[r2SCAN meta-GGA] FeRh₈ (space group I4/mmm, no. 139): computed band gap = 0.00 eV
[HSE06 hybrid DFT] Sc₂IrO₆ (space group P3̄1m, no. 162): computed band gap = 1.13 eV
[r2SCAN meta-GGA] LaRu₂Al₂B (space group P4/mmm, no. 123): resistivity at 300 K (a) = 34 μΩ cm, resistivity at 300 K (c) = 21 μΩ cm
[r2SCAN meta-GGA] Rb₂CaTa₂O₇ (space group I4/mmm, no. 139): electron density of states mass = 1.1 m_e, effective density of conduction states at 300 K = 3e+19 per cm³, distance to the next conduction band = 0.13 eV, hole mass = 3.5 m_e, hole density of states mass = 9.3 m_e, effective density of valence states at 300 K = 7.1e+20 per cm³
[r2SCAN meta-GGA] Mn₅GaSe₈ (space group F4̄3m, no. 216), temp. 300 K (remark: metallic, and in good metals electrons carry most of the heat; the lattice part leaves out scattering by electrons, so may be too high): lattice thermal conductivity = 3.6 W/(m K), isotopically pure lattice thermal conductivity = 3.6 W/(m K), lattice thermal conductivity in 100 nm grains = 2.2 W/(m K), lattice thermal diffusivity = 2.0 mm²/s, isochoric heat capacity = 1.78 MJ/(m³ K), heat capacity weighted anharmonic linewidth percent of frequency = 2.1
[r2SCAN+rVV10] AcGaS₃ (space group C2/m, no. 12): volume = 24.4 Å³/atom
[r2SCAN meta-GGA] MgCd3S4 (space group P-43m): density = 4.13 g/cm³, energy above competing phases = 10 meV/atom, cohesive energy = 3.10 eV/atom
[r2SCAN meta-GGA] Ca8Ga3 (space group P-1): volume = 30.5 Å³/atom